{"formula": "La2YCoIn", "sg": "P4/mmm", "xc": "r²SCAN", "Co 3d PDOS per atom integrated over occupied states": 7.9, "occupied Co 3d band center relative to the Fermi level [eV]": -2.15, "In 5s PDOS per atom integrated over occupied states": 1.3, "occupied In 5s band center relative to the Fermi level [eV]": -4.94, "In 5p PDOS per atom integrated over occupied states": 2.5, "occupied In 5p band center relative to the Fermi level [eV]": -0.91}